DFT results

ordered CsAuTe0.5Se2.5 [C2, monoclinic] was studied in PET-OMat-S (machine-learned potential), where its frequency of the highest optical mode at Γ in the computed cell equals 230.0 cm^-1 and its CsAuSe3–CsAuTe3 mixing energy (C2/c endmembers as reference) equals -7.67 meV per atom. Within rVV10, TaOI3 (tantalum oxytriiodide) [C2/m, monoclinic] is found to have a frequency of the highest optical mode at Γ in the computed cell of 411.1 cm^-1. Within MACE-MPA-0 (machine-learned potential), AuNi [R-3m, rhombohedral] is found to have a frequency of the highest optical mode at Γ in the computed cell of 209.4 cm^-1. Within PET-OMat-S (machine-learned potential), ordered K0.5Rb1.5Sr2BiAs [Imm2, orthorhombic] is found to have a frequency of the highest optical mode at Γ in the computed cell of 150.7 cm^-1 and a KRb3Sr4Bi4–KRb3Sr4As4 mixing energy (I4mm endmembers as reference) of 8.257 meV per atom. Within SevenNet-0 (machine-learned potential), HfO8SiSn2 [Pmmm, orthorhombic] is found to have a frequency of the highest optical mode at Γ in the computed cell of 821.3 cm^-1. TaNiCo3Cu [R3m] was studied in EAM (force field), where its frequency of the highest optical mode at Γ in the computed cell equals 457.1 cm^-1 and its TaNiCu4–TaNiCo4 mixing energy (F-43m endmembers as reference) equals 7.574 meV per atom. Within PET-MAD-S 1.6 (machine-learned potential), Li2NaS2Se2V [Cmm2, orthorhombic] is found to have a frequency of the highest optical mode at Γ in the computed cell of 509.0 cm^-1 and a Li3VS2Se2–Na3VS2Se2 mixing energy (Cmm2 endmembers as reference) of -3.266 meV per atom. Within HSE06, O8SSeTe2 [Cm, monoclinic] is found to have a frequency of the highest optical mode at Γ in the computed cell of 1003 cm^-1. AsBiPbRb2Sn [Cm, monoclinic] was studied in PET-OMat-S (machine-learned potential), where its frequency of the highest optical mode at Γ in the computed cell equals 175.1 cm^-1 and its energy difference ΔE with respect to the P3m1 arrangement having 0% dissimilar-atom pairs equals 3.360 meV per atom. Within PET-MAD-S 1.6 (machine-learned potential), cinnabar-type mercury selenide (lattice parameters set to CdSe values) is found to have a frequency of the highest optical mode at Γ in the computed cell of 225.0 cm^-1. Ag2LiNbS2Se2 [P2, monoclinic] was studied in PBE0, where its frequency of the highest optical mode at Γ in the computed cell equals 438.0 cm^-1 and its LiAg2NbSe4–LiAg2NbS4 mixing energy (P-42m endmembers as reference) equals -2.261 meV per atom. Within PBEsol, ordered ZrGeTe0.5Se0.5 [P4mm, tetragonal] is found to have a frequency of the highest optical mode at Γ in the computed cell of 244.4 cm^-1. CoRu3Pd4Si4 [I-42m] was studied in r²SCAN (remark: doubtful: the result may have an error that comes from the set-up or the analysis), where its frequency of the highest optical mode at Γ in the computed cell equals 417.6 cm^-1. Within MACE-MPA-0 (machine-learned potential), Pt3Rh [Pm-3m, cubic] is found to have a frequency of the highest optical mode at Γ in the computed cell of 207.3 cm^-1.